Calculations on KInSe2 (I4/mcm, No. 140) with HSE06 with spin-orbit coupling yield a minimum direct gap minus fundamental gap from HSE06 with spin-orbit coupling of 0.00 eV and a HSE06 energy gap without minus with spin-orbit interaction of 0.08 eV.
With HSE06 with spin-orbit coupling, we obtain for SrSnTe2 (R-3m, No. 166) a minimum direct gap minus fundamental gap from HSE06 with spin-orbit coupling of 0.00 eV and a HSE06 energy gap without minus with spin-orbit interaction of 0.18 eV.